Task: estimate the r2SCAN meta-GGA result for a-Zr$_{79}$Si$_{21}$ (remark: a learned potential made the glass; this method failed its lab check).
Answer: thermal conductivity at 300 K 4.64 W/m-K, κ$_e$ at 300 K 4.11 W/m-K and lattice thermal conductivity κ$_L$ at 300 K 0.53 W/m-K

Task: estimate the r2SCAN meta-GGA result for a-Mo$_{52}$W$_{33}$B$_{15}$ (remark: a learned potential made the glass; this method failed its lab check).
Answer: thermal conductivity at 300 K 6.12 W/m-K, κ$_e$ at 300 K 5.52 W/m-K and lattice thermal conductivity κ$_L$ at 300 K 0.60 W/m-K

Q: What does r2SCAN meta-GGA give for a-Zr$_{79}$B$_{13}$Si$_8$ (remark: a learned potential made the glass; this method failed its lab check)?
A: The thermal conductivity at 300 K is 4.69 W/m-K, the κ$_e$ at 300 K is 4.15 W/m-K and the lattice thermal conductivity κ$_L$ at 300 K is 0.55 W/m-K.